Simulation summary

According to HSE06 hybrid DFT, Zn₆S₃Se₂Te (R3m, no. 160) has a calculated minimum vertical band gap of 1.270 eV. At the GW (G0W0 from r2SCAN) level, RbLi2BiBr3Cl3 (P1) (-1% biaxial strain in the (100) plane) shows a calculated minimum vertical band gap of 5.775 eV. At the vdW-DF3-opt2 level, NaLiZnGeSe₄ (Pc, no. 7) shows a calculated minimum vertical band gap of 1.558 eV. At the rVV10 level, C₆H₉N₅Pd (P1̄, no. 2) (at 8 GPa) shows a calculated minimum vertical band gap of 2.539 eV.